Calculated properties

r2SCAN, of the electrons alone, at long wavelengths run on NaAlP2O7 [P2_1/c] finished: birefringence = 0.018, refractive index = 1.566
r2SCAN, of the electrons alone, at long wavelengths run on PdGeS [Pca2_1] finished: birefringence = 0.281, refractive index = 4.641
HSE06, of the electrons alone, at long wavelengths run on ZnSi(BO3)2 [R-3] finished: birefringence = 0.087, refractive index = 1.786
r2SCAN, of the electrons alone, at long wavelengths run on HgAlS2 (mercury aluminum sulfide) [P-1] finished: birefringence = 0.405, refractive index = 2.459
HSE06, of the electrons alone, at long wavelengths run on NaLuO2 (sodium lutetium oxide) [R-3m] finished: birefringence = 0.182, refractive index = 1.800
r2SCAN, of the electrons alone, at long wavelengths run on PbGeS3 [Cc] finished: birefringence = 0.264, refractive index = 2.493
r2SCAN, of the electrons alone run on cinnabar-type HgSe [P3_121] finished: birefringence = 0.382, refractive index = 3.181 [measured: HgSe (F-43m): refractive index = 3.46 (at 589 nm)]
HSE06, of the electrons alone, at long wavelengths run on ordered K1.5Na0.5PO3F [P-3m1] finished: birefringence = 0.021, refractive index = 1.454
r2SCAN, of the electrons alone, at long wavelengths run on CsAgHfS3 [Cmcm] finished: birefringence = 0.623, refractive index = 2.498
r2SCAN, of the electrons alone, at long wavelengths run on ThOCl2 [P2_1/m] finished: birefringence = 0.085, refractive index = 1.997
r2SCAN, of the electrons alone, at long wavelengths run on skutterudite Sn3Ir2Te3 [R-3] finished: birefringence = 0.005, refractive index = 4.007
r2SCAN, of the electrons alone, at long wavelengths run on NaBe2(BO3)F2 [R-3c] finished: birefringence = 0.073, refractive index = 1.507
r2SCAN, of the electrons alone run on Li3Br3(ClO2)2 [P2] finished: birefringence = 0.638, refractive index = 1.774
r2SCAN, of the electrons alone, at long wavelengths run on LaLuN2 [R-3m] finished: birefringence = 0.137, refractive index = 3.552
r2SCAN, of the electrons alone, at long wavelengths run on grumiplucite (Bi2HgS4) [C2/m] finished: birefringence = 0.286, refractive index = 3.166
HSE06, of the electrons alone, at long wavelengths run on LiLaO(OH)2 [P21/m] finished: birefringence = 0.126, refractive index = 1.542
r2SCAN, of the electrons alone run on Ta2O3BrCl3 [Cm] finished: birefringence = 0.203, refractive index = 1.972
r2SCAN, of the electrons alone, at long wavelengths run on NH4NaI2 [F-43m] finished: birefringence = 0.000, refractive index = 1.833
r2SCAN, of the electrons alone, at long wavelengths run on I2O5 [Pbcn] finished: birefringence = 0.262, refractive index = 2.158
r2SCAN, of the electrons alone run on Ra2CaCl6 [Immm] finished: birefringence = 0.009, refractive index = 1.682
r2SCAN, of the electrons alone, at long wavelengths run on WPo3O9 [P6_3] finished: birefringence = 0.071, refractive index = 2.584
r2SCAN, of the electrons alone, at long wavelengths run on ScAlSe3 (scandium aluminum selenide) [Pm] finished: birefringence = 0.365, refractive index = 2.494
r2SCAN, of the electrons alone, at long wavelengths run on Na2BeZnP2 (sodium beryllium zinc phosphide) [Ibam] finished: birefringence = 0.399
r2SCAN, of the electrons alone, at long wavelengths run on LiZn2Cl5 (lithium zinc chloride) [P2_1] finished: birefringence = 0.020, refractive index = 1.686